Formula	Symmetry	Functional	Remark	Result	experimental value
Ta$_4$Nb$_2$C$_3$P$_3$	C2/c	DFT-r2SCAN	-	energy above hull 26 meV/atom; cohesive energy 7.33 eV/atom; states at Fermi level 0.30 per eV per atom; unenhanced Sommerfeld coefficient 8.6 mJ/(mol K²); density 10.62 g/cm³; formation energy with spin-orbit coupling -0.853 eV/atom	-
Sr2AuN (strontium gold nitride)	Cmcm	DFT-r2SCAN	-	vibrational entropy (50 K) 30.4 J/(mol K); vibrational entropy (100 K) 68.8 J/(mol K); vibrational entropy (200 K) 123.6 J/(mol K); vibrational entropy (298 K) 159.6 J/(mol K); vibrational entropy (600 K) 227.2 J/(mol K); vibrational entropy (1000 K) 277.6 J/(mol K)	-
FeCo$_3$Al$_4$	P4/mmm	DFT-r2SCAN	-	isochoric heat capacity (50 K) 13.6 J/(mol K); isochoric heat capacity (100 K) 68.8 J/(mol K); isochoric heat capacity (200 K) 144.0 J/(mol K); isochoric heat capacity (298 K) 171.2 J/(mol K); isochoric heat capacity (600 K) 192.0 J/(mol K); isochoric heat capacity (1000 K) 196.8 J/(mol K)	-
LaNi$_3$In$_6$	Pmmn	DFT-r2SCAN	-	energy above hull 13 meV/atom; cohesive energy 3.60 eV/atom; states at Fermi level 0.42 per eV per atom; unenhanced Sommerfeld coefficient 9.8 mJ/(mol K²); density 8.28 g/cm³	-
MnGaSn	I4/mmm	DFT-r2SCAN	-	energy above hull 77 meV/atom; cohesive energy 3.19 eV/atom; states at Fermi level 0.45 per eV per atom; unenhanced Sommerfeld coefficient 3.15 mJ/(mol K²); density 7.13 g/cm³; formation energy with spin-orbit coupling -0.079 eV/atom	-
half-Heusler TiRhSb	-	PET-OMAD-S (machine-learned potential)	-	mean linear thermal expansion coefficient at 300 K 8.773 10⁻⁶/K; mean Grüneisen parameter at 300 K 1.762; heat capacity at constant pressure at 300 K 70.89 J/(mol K); entropy at 298.15 K 93.69 J/(mol K)	-
Hf$_2$NbAl	P4/mmm	PBEsol+DMFT	-	electronic heat capacity coefficient γ 15.096 mJ/(mol K²)	-
La4RuRh2	C2/m	DFT-r2SCAN	-	energy above hull 38 meV/atom; cohesive energy 5.26 eV/atom; states at Fermi level 0.50 per eV per atom; unenhanced Sommerfeld coefficient 8.26 mJ/(mol K²); density 7.97 g/cm³	-
PtZnAl$_4$	I4$_1$/amd	DFT-r2SCAN	-	energy above hull 0.0 meV/atom; cohesive energy 4.11 eV/atom; states at Fermi level 0.31 per eV per atom; unenhanced Sommerfeld coefficient 4.38 mJ/(mol K²); density 5.94 g/cm³; formation energy with spin-orbit coupling -0.519 eV/atom	-
Pd$_2$Ag$_4$Au$_5$	C2/m	DFT-r2SCAN	-	energy above hull 65 meV/atom; cohesive energy 3.39 eV/atom; states at Fermi level 0.29 per eV per atom; unenhanced Sommerfeld coefficient 7.6 mJ/(mol K²); density 14.17 g/cm³; formation energy with spin-orbit coupling -0.047 eV/atom	-
TiSi$_3$O$_8$	C2/m	DFT-PBEsol	-	lowest optical phonon at the zone centre (negative if imaginary) 129.6 cm⁻¹; mean linear thermal expansion coefficient at 300 K 4.274 10⁻⁶/K; mean Grüneisen parameter at 300 K 1.140; heat capacity at constant pressure at 300 K 186.6 J/(mol K); entropy at 298.15 K 124.6 J/(mol K)	-
gold sesquioxide (Au2O3)	Fdd2	DFT-PBEsol	-	lowest optical phonon at the zone centre (negative if imaginary) 88.64 cm⁻¹; mean linear thermal expansion coefficient at 300 K 5.492 10⁻⁶/K; mean Grüneisen parameter at 300 K 0.592; heat capacity at constant pressure at 300 K 95.85 J/(mol K); entropy at 298.15 K 108.80 J/(mol K)	heat capacity = 114 J/(mol K) (298 K), standard entropy = 125 J/(mol K) (298 K)
LaAg$_2$Sn$_2$	I4/mmm	DFT-r2SCAN	-	energy above hull 0.0 meV/atom; cohesive energy 3.71 eV/atom; states at Fermi level 0.26 per eV per atom; unenhanced Sommerfeld coefficient 3.00 mJ/(mol K²); density 7.97 g/cm³; formation energy with spin-orbit coupling -0.476 eV/atom	-
Ag$_3$Sn with Fe substituted for 4 of the 18 Ag atoms and Sb for 2 of the 6 Sn atoms	-	DFT-r2SCAN	it fails the test of stability	volume change on forming from the elements -5.61 %; heat of formation 0.1178 eV/atom; energy above competing phases 0.1288 eV/atom	-
Hf$_5$C$_4$N	R$\bar{3}$m	r2SCAN, harmonic	-	vibrational entropy at 298 K by r2SCAN 203 J/(mol K); highest phonon at Γ without the LO shift by r2SCAN 692 cm⁻¹; most imaginary phonon (negative, or 0 if there is none) by r2SCAN 0 cm⁻¹; lowest optical phonon at Γ (negative if imaginary) by r2SCAN 75 cm⁻¹; mean phonon frequency by r2SCAN 357 cm⁻¹; zero-point energy by r2SCAN 66.3 meV per atom	-
LaScZn$_2$Ga$_2$	P$\bar{3}$m1	DFT-r2SCAN	-	energy above hull 0.0 meV/atom; cohesive energy 3.39 eV/atom; states at Fermi level 0.54 per eV per atom; unenhanced Sommerfeld coefficient 7.62 mJ/(mol K²); density 6.23 g/cm³	-